Al2 Bi3 Ga1 (P3m1, no. 156) / DFT (r2SCAN) / single-crystal elastic constant C44 22.09 GPa / ν<sub>VRH</sub> 0.262 / aggregate compressional wave velocity V<sub>P</sub> 3.458 km/s / transverse sound velocity v<sub>t</sub> of the polycrystalline aggregate 1.963 km/s / θ<sub>D</sub>^el 204.3 K
ordered Rb<sub>0.5</sub>Na<sub>0.5</sub>MgAs (P4mm, no. 99) / PET-OMat-S (machine-learned potential) / single-crystal elastic constant C44 9.16 GPa / ν<sub>VRH</sub> 0.215 / aggregate compressional wave velocity V<sub>P</sub> 3.254 km/s / transverse sound velocity v<sub>t</sub> of the polycrystalline aggregate 1.960 km/s / θ<sub>D</sub>^el 213.2 K
Ge8 Si3 Sn1 (P3m1, no. 156) / PET-OMAD-S (machine-learned potential) / single-crystal elastic constant C44 33.91 GPa / ν<sub>VRH</sub> 0.251 / empirical Vickers hardness estimate 5.985 GPa / aggregate compressional wave velocity V<sub>P</sub> 5.015 km/s / transverse sound velocity v<sub>t</sub> of the polycrystalline aggregate 2.892 km/s / θ<sub>D</sub>^el 336.7 K
Bi1 Li1 O6 Si2 (R3, no. 146) / CHGNet 0.3.0 (machine-learned potential) / single-crystal elastic constant C44 92.14 GPa / ν<sub>VRH</sub> 0.256 / aggregate compressional wave velocity V<sub>P</sub> 6.960 km/s / transverse sound velocity v<sub>t</sub> of the polycrystalline aggregate 3.984 km/s / θ<sub>D</sub>^el 624.0 K